First-principles data

rock-salt ZrN (Fm-3m)
functional: DFT-PBEsol
bulk resistivity at room temperature: 11 micro-ohm cm
measured: resistivity 13.6 μΩ cm (rock-salt, bulk, approximate)

GaIn$_2$Te$_3$ (P$\bar{3}$m1, no. 164), -2% biaxial strain in the (0001) plane
functional: DFT-r2SCAN
bulk resistivity at room temperature: 29 micro-ohm cm